DFT results

Q: What does r²SCAN give for Ti2BaSrN4 [#99]?
A: The unit-cell volume (8 atoms) is 122.4 Å³ and the volume per atom is 15.30 Å³.

Q: What does r²SCAN give for RhZr [#63]?
A: The unit-cell volume is 289.1 Å³, the number of formula units Z is 8 and the volume per atom is 18.07 Å³.

Task: estimate the N12 result for Pd7Ni3 [C2/m].
Answer: unit-cell volume 272.8 Å³ and number of atoms in the cell 20

Q: What does r²SCAN give for AlLa3O [#221]?
A: The unit-cell volume (Z = 1) is 127.8 Å³ and the volume per atom is 25.56 Å³.

Q: What does r²SCAN give for Rh2HfSc [#225]?
A: The unit-cell volume (Z = 4) is 270.6 Å³.

Q: What does vdW-DF-cx give for marshite (copper iodide)?
A: The unit-cell volume (Z = 4) is 214.1 Å³ and the volume per atom is 26.76 Å³.

Task: estimate the HSE06 result for W3Ta2Ge [#166].
Answer: unit-cell volume (hexagonal axes, Z = 3) 300.2 Å³

Q: What does MACE-MPA-0 (machine-learned potential) give for Bi3YC6N12 [#146]?
A: The unit-cell volume (hexagonal axes) is 1140 Å³, the number of atoms in the cell is 66 and the volume per atom is 17.28 Å³.

Q: What does HSE06 give for Ta4Ti3ZrSi4 [#107]?
A: The unit-cell volume is 404.4 Å³ and the number of formula units Z is 2.

Q: What does PET-MAD-S 1.6 (machine-learned potential) give for SnSi4Ge5 [#44]?
A: The unit-cell volume is 453.5 Å³, the number of formula units Z is 2 and the volume per atom is 22.68 Å³.

Q: What does MACE-MPA-0 (machine-learned potential) give for Al2AuInP4 [#25]?
A: The unit-cell volume (Z = 1) is 177.7 Å³ and the volume per atom is 22.22 Å³.

Task: estimate the PBEsol result for Ga2AlN3 [#36].
Answer: unit-cell volume (Z = 4) 265.4 Å³

Task: estimate the r²SCAN result for ZnO2 [Fm-3m].
Answer: unit-cell volume (Z = 4) 116.9 Å³

Task: estimate the r²SCAN result for La5Ge3F [I4/mcm].
Answer: unit-cell volume (36 atoms) 963.7 Å³

Task: estimate the PET-MAD-S 1.6 (machine-learned potential) result for VMo4Ge3 [I4/mcm].
Answer: unit-cell volume 470.1 Å³, number of formula units Z 4 and volume per atom 14.69 Å³

Task: estimate the LDA result for PbCdMg2F8 [#139].
Answer: unit-cell volume (Z = 2) 290.2 Å³

Q: What does PET-OMat-S (machine-learned potential) give for AlNiPt2Co2 [#12]?
A: The unit-cell volume (Z = 2) is 155.4 Å³.

Task: estimate the PBEsol result for AlSc2InSe6 [#146].
Answer: unit-cell volume (hexagonal axes, 30 atoms) 698.3 Å³

Q: What does r²SCAN give for TiSrN2 [#166]?
A: The unit-cell volume (hexagonal axes, 12 atoms) is 152.8 Å³.

Task: estimate the PET-OMat-S (machine-learned potential) result for ZnMnV [#40].
Answer: unit-cell volume 317.9 Å³ and number of atoms in the cell 24

Q: What does r²SCAN give for SnIrCa [#62]?
A: The unit-cell volume (Z = 4) is 260.9 Å³.

Task: estimate the PBEsol result for LaLi2KBr6 [#146].
Answer: unit-cell volume (hexagonal axes, Z = 3) 876.6 Å³

Task: estimate the r2SCANh result for barium metatantalate [#123].
Answer: unit-cell volume (9 atoms) 126.3 Å³

Task: estimate the r²SCAN result for La2Zn3Al [Cm].
Answer: unit-cell volume 270.7 Å³ and number of formula units Z 2